LDA predicts that Hf₂AlC MAX phase has a magnetic moment of 0.0 μB per atom. r²SCAN with HSE06 band edges predicts that a carbon atom occupying an oxygen lattice site in tetragonal yttrium oxide fluoride (in the growth regime where the defect forms most readily) has a formation energy with Fermi level at valence band top (charge +4) of -7.84 eV, a formation energy with Fermi level at valence band top (charge +3) of -4.96 eV, a formation energy with Fermi level at valence band top (charge +2) of -2.41 eV, a formation energy with Fermi level at valence band top (charge -1) of 7.67 eV and a formation energy with Fermi level at valence band top (charge -2) of 11.67 eV. r2SCAN gives tetragonal ordered InP₀.₂Sb₀.₈ (I4̄) a lowest optical phonon at the zone centre (negative if imaginary) of 51.27 cm⁻¹. HSE06 gives monoclinic Ga₂Se₅ (C2/m) a calculated band gap of 1.9 eV. r²SCAN+rVV10 and r²SCAN predicts that Ag4HfTe4 (I-42m) (remark: signs depend on the cell's orientation) has a piezoelectric strain coefficient (d14) of -13.5 pC/N and a piezoelectric strain coefficient (d36) of -2.3 pC/N. r²SCAN+rVV10 gives Fm-3m Pt(100) on P63mc ZnO(10-10) (remark: this method failed a lab check: work of separation) a work of separation of 2.14 J/m². r²SCAN+rVV10 gives monoclinic RbBaMnS₄ (P2₁/m) a hole mass (normal to the bc plane) of 1.0 m_e, a hole mass (along b) of 1.9 m_e and a hole mass (along c) of 2.9 m_e. r²SCAN+rVV10 gives monoclinic TlPmGeS₄ (P2₁/m) an electron mass (along b) of 0.49 m_e, an electron mass (at 16° from a) of 0.60 m_e and an electron mass (at 16° from the normal to the ab plane) of 1.4 m_e.